With r²SCAN+U, we obtain for Rb3Cd2MnF9 [P-3m1] a ⟨V_Bader⟩(Rb) of 24.8 Å^3, a ⟨V_Bader⟩(Cd) of 13.7 Å^3, a ⟨V_Bader⟩(Mn) of 9.6 Å^3 and a ⟨V_Bader⟩(F) of 15.2 Å^3.